Simulation summary

YSc3Rh2 (Pmc21)
functional: r2SCAN
unscreened plasma energy of free electrons: 1.99 eV
least unscreened plasma energy over polarisations: 1.76 eV
lowest plasmon: 12.09 eV
sunlight absorbed by an opaque piece: 47 %
daylight through a 10 nm film: 29 %
width of hyperbolic range: 0.00 eV

PdPt3Au (C2/m)
functional: r2SCAN
unscreened plasma energy of free electrons: 5.23 eV
least unscreened plasma energy over polarisations: 3.59 eV
plasmonic quality −ε1/ε2 at 633 nm: 1.3
sunlight absorbed by an opaque piece: 20 %
daylight through a 10 nm film: 23 %
width of hyperbolic range: 0.00 eV

FeAl2B2 (P4/mbm)
functional: r2SCAN
unscreened plasma energy of free electrons: 4.00 eV
least unscreened plasma energy over polarisations: 3.57 eV
lowest plasmon: 22.25 eV
sunlight absorbed by an opaque piece: 53 %
daylight through a 10 nm film: 31 %
width of hyperbolic range: 0.00 eV

SrF (strontium monofluoride) (Fddd)
functional: r2SCAN
unscreened plasma energy of free electrons: 1.60 eV
least unscreened plasma energy over polarisations: 1.31 eV
lowest plasmon: 2.89 eV
width of clear window above plasmon: 0.96 eV
plasmonic quality −ε1/ε2 at 633 nm: 1.1
sunlight absorbed by an opaque piece: 50 %

ScMgZn17 (R3m)
functional: r2SCAN
unscreened plasma energy of free electrons: 4.26 eV
lowest plasmon: 12.37 eV
plasmonic quality −ε1/ε2 at 633 nm: 0.11
sunlight absorbed by an opaque piece: 28 %
daylight through a 10 nm film: 10 %
width of hyperbolic range: 0.00 eV

Sc3GaCN (P-3m1)
functional: r2SCAN
unscreened plasma energy of free electrons: 3.48 eV
least unscreened plasma energy over polarisations: 0.54 eV
lowest plasmon: 13.21 eV
plasmonic quality −ε1/ε2 at 633 nm: 0.02
sunlight absorbed by an opaque piece: 49 %
daylight through a 10 nm film: 39 %

AmPd2 (Fd-3m)
functional: r2SCAN
unscreened plasma energy of free electrons: 2.86 eV
lowest plasmon: 8.88 eV
sunlight absorbed by an opaque piece: 43 %
daylight through a 10 nm film: 20 %
mean interband ε2 from 800 to 2500 nm: 32

Rh3Ga2Al (P4/mmm)
functional: r2SCAN
unscreened plasma energy of free electrons: 4.83 eV
least unscreened plasma energy over polarisations: 4.62 eV
lowest plasmon: 19.62 eV
sunlight absorbed by an opaque piece: 48 %
daylight through a 10 nm film: 31 %
width of hyperbolic range: 0.00 eV

Sr2Pt3CuGa4 (P-4m2)
functional: r2SCAN
unscreened plasma energy of free electrons: 4.71 eV
least unscreened plasma energy over polarisations: 3.36 eV
lowest plasmon: 12.60 eV
plasmonic quality −ε1/ε2 at 633 nm: 0.72
sunlight absorbed by an opaque piece: 32 %
daylight through a 10 nm film: 32 %

Hf4RuZn3 (P4/mmm)
functional: r2SCAN
unscreened plasma energy of free electrons: 2.27 eV
least unscreened plasma energy over polarisations: 2.18 eV
lowest plasmon: 15.78 eV
sunlight absorbed by an opaque piece: 45 %
daylight through a 10 nm film: 19 %
width of hyperbolic range: 0.00 eV

K2MgNpO6 (Fm-3m)
functional: r2SCAN
unscreened plasma energy of free electrons: 0.87 eV
lowest plasmon: 1.04 eV
width of clear window above plasmon: 0.00 eV
sunlight absorbed by an opaque piece: 80 %
daylight through a 10 nm film: 73 %
mean interband ε2 from 800 to 2500 nm: 4.5

Mg2ZnGa (Amm2)
functional: r2SCAN
unscreened plasma energy of free electrons: 7.25 eV
least unscreened plasma energy over polarisations: 5.16 eV
lowest plasmon: 12.45 eV
plasmonic quality −ε1/ε2 at 633 nm: 0.54
sunlight absorbed by an opaque piece: 26 %
daylight through a 10 nm film: 10 %